First-principles data

r²SCAN + spin-orbit coupling run on Ba2SeS in R-3m, holes finished: peak thermoelectric power factor per relaxation time at room temperature for a thermopower magnitude of 100 μV/K or more = 23 ×10¹⁰ W/(m K² s)
r²SCAN + spin-orbit coupling run on Sb2SiTe4 in R-3m, #166, electron carriers (remark: The undoped crystal's own electrons and holes change the coefficient by 10 μV/K or more up to 10¹⁹ per cm³ at 300 K, up to 10²⁰ at 600 K and up to 10²⁰ at 900 K, and the second set's often at heavier doping and lower temperature too. Those values, of which some even have their sign reversed, hang on the gap, and on giving electrons and holes the same relaxation time. r2SCAN usually makes a gap too narrow. HSE06 gives these bands a gap of 0.13 eV) finished: maximum power factor divided by relaxation time at room temperature = 32 ×10¹⁰ W/(m K² s)
HSE06 + spin-orbit coupling run on RbSn2Br5 in I4/mcm, #140, p-type carriers finished: maximum power factor divided by relaxation time at room temperature = 13 ×10¹⁰ W/(m K² s), maximum power factor divided by relaxation time at 600 K = 21 ×10¹⁰ W/(m K² s), maximum power factor divided by relaxation time at 900 K = 23 ×10¹⁰ W/(m K² s)
r²SCAN + spin-orbit coupling run on Sr5Si3 in I4/mcm, #140, p-type carriers (remark: The undoped crystal's own electrons and holes change the coefficient by 10 μV/K or more up to 10²¹ per cm³ at 300 K, up to 10²¹ at 600 K and up to 10²¹ at 900 K, and the second set's often at heavier doping and lower temperature too. Those values hang on the overlap, and on giving electrons and holes the same relaxation time. r2SCAN can close a real gap. HSE06 gives these bands no gap) finished: maximum power factor divided by relaxation time at room temperature = 0.47 ×10¹⁰ W/(m K² s), maximum power factor divided by relaxation time at 600 K = 0.69 ×10¹⁰ W/(m K² s), maximum power factor divided by relaxation time at 900 K = 0.40 ×10¹⁰ W/(m K² s)
HSE06 + spin-orbit coupling run on SrSb2O4 in C2/m, #12, p-type carriers finished: maximum power factor divided by relaxation time at room temperature = 7.3 ×10¹⁰ W/(m K² s), maximum power factor divided by relaxation time at 600 K = 19 ×10¹⁰ W/(m K² s), maximum power factor divided by relaxation time at 900 K = 32 ×10¹⁰ W/(m K² s)
r²SCAN + spin-orbit coupling run on ZnIn2SnO6 in R3, #146, p-type carriers finished: maximum power factor divided by relaxation time at room temperature = 22 ×10¹⁰ W/(m K² s), maximum power factor divided by relaxation time at 600 K = 30 ×10¹⁰ W/(m K² s), maximum power factor divided by relaxation time at 900 K = 32 ×10¹⁰ W/(m K² s)
r²SCAN + spin-orbit coupling run on Ca2MgAsP in Cmc21, #36, p-type carriers finished: maximum power factor divided by relaxation time at room temperature = 7.8 ×10¹⁰ W/(m K² s), maximum power factor divided by relaxation time at 600 K = 25 ×10¹⁰ W/(m K² s), maximum power factor divided by relaxation time at 900 K = 43 ×10¹⁰ W/(m K² s)
HSE06 + spin-orbit coupling run on Zn3WN4 in I-42m, electrons finished: maximum power factor divided by relaxation time at room temperature = 8.6 ×10¹⁰ W/(m K² s), maximum power factor divided by relaxation time at 600 K = 26 ×10¹⁰ W/(m K² s), maximum power factor divided by relaxation time at 900 K = 43 ×10¹⁰ W/(m K² s)